Computed values

When tetragonal CoZn₃N [P4/mmm, #123] is calculated with r2SCAN+rVV10 (remark: doubtful: the cell and its end members may not have kept one structure), the excess enthalpy over a mechanical mixture of Pm-3m Co₄N and Pm-3m Zn₄N is -14.64 meV atom⁻¹.